{"formula": "CsYMnCl6", "sg": "P-31c", "xc": "PBEsol", "net moment [μB/atom]": 0.56}
{"formula": "VFe6Si", "sg": "P4/mmm", "xc": "r2SCAN", "net moment [μB/atom]": 1.50}
{"formula": "TiNbV4", "sg": "F-43m", "xc": "r2SCAN", "net moment [μB/atom]": 0.26}
{"formula": "NbPt5Si", "sg": "P4/mmm", "xc": "r2SCAN+rVV10", "net moment [μB/atom]": 0.00}
{"formula": "Tc2FeSn3", "sg": "Cmmm", "xc": "r2SCAN", "net moment [μB/atom]": 0.00}
{"formula": "Mg4Rh5Ir", "sg": "P4/mmm", "xc": "r2SCAN", "net moment [μB/atom]": 0.00}
{"formula": "Ti5VZn4", "sg": "P4/mmm", "xc": "r2SCAN", "net moment [μB/atom]": 0.00}
{"formula": "CrPt6Bi", "sg": "P4/mmm", "xc": "optPBE-vdW", "net moment [μB/atom]": 0.44}
{"formula": "CoPtAl6", "sg": "Cm", "xc": "PBEsol", "net moment [μB/atom]": 0.11}
{"formula": "CrRhSn2", "sg": "Amm2", "xc": "r2SCAN", "net moment [μB/atom]": 0.00}
{"formula": "CrNb", "sg": "Pm-3m", "case": "on the lattice of TiNb", "xc": "LDA", "net moment [μB/atom]": 0.00}
{"formula": "caesium platinide", "sg": "P6_3/mmc", "xc": "r2SCAN", "net moment [μB/atom]": 0.00}
{"formula": "In12V3ReO28", "sg": "Imm2", "xc": "r2SCANh", "remark": "the magnetic order is undecided", "net moment [μB/atom]": 0.05}
{"formula": "MgCuSi", "sg": "P6_3/mmc", "xc": "r2SCAN", "net moment [μB/atom]": 0.00}
{"formula": "Y3Co2In3", "sg": "Amm2", "xc": "r2SCAN", "net moment [μB/atom]": 0.00}
{"formula": "W2SeS3", "sg": "P-6m2", "xc": "HSE06+D3", "net moment [μB/atom]": 0.00}
{"formula": "Pb2Bi2Te2Se3", "sg": "P-3m1", "xc": "r2SCAN+rVV10", "net moment [μB/atom]": 0.00}
{"formula": "Sn3Si", "sg": "Im-3m", "xc": "r2SCAN", "net moment [μB/atom]": 0.00}
{"formula": "FePt2Mn6", "sg": "C2/m", "case": "on the lattice of FePt2Ni6", "xc": "r2SCAN", "net moment [μB/atom]": 2.40}
{"formula": "TiWS4", "sg": "P-3m1", "xc": "r2SCAN+rVV10", "net moment [μB/atom]": 0.00}
{"formula": "TaMnRu2", "sg": "Fm-3m", "xc": "r2SCAN", "net moment [μB/atom]": 0.00}
{"formula": "CsGaNpBr6", "sg": "P312", "xc": "r2SCAN+rVV10", "net moment [μB/atom]": 0.33}
{"formula": "BaMn2(P2O7)2", "sg": "P-1", "xc": "r2SCAN+U", "net moment [μB/atom]": 0.00}
{"formula": "Sr3Ni7N4", "sg": "Immm", "xc": "PBEsol", "remark": "the magnetic order is undecided", "net moment [μB/atom]": 0.09}
{"formula": "TiFe4Zn", "sg": "F-43m", "xc": "r2SCAN", "net moment [μB/atom]": 1.27}
{"formula": "AlSe", "sg": "P63/mmc", "xc": "optB86b-vdW", "net moment [μB/atom]": 0.00}
{"formula": "Ti4Ta3Nb4", "sg": "C2/m", "xc": "r2SCAN", "net moment [μB/atom]": 0.00}
{"formula": "ZrTi2Co", "sg": "Cmcm", "xc": "PBEsol", "net moment [μB/atom]": 0.00}
{"formula": "Fe6AlGe", "sg": "P-6m2", "case": "spins ferromagnetic", "xc": "optPBE-vdW", "net moment [μB/atom]": 1.59}
{"formula": "SrCaY2", "sg": "P4mm", "xc": "r2SCAN", "net moment [μB/atom]": 0.14}
{"formula": "ditungsten trinitride", "sg": "Cm", "xc": "r2SCAN", "net moment [μB/atom]": 0.00}
{"formula": "La6MgGe2", "sg": "Immm", "xc": "r2SCAN", "net moment [μB/atom]": 0.11}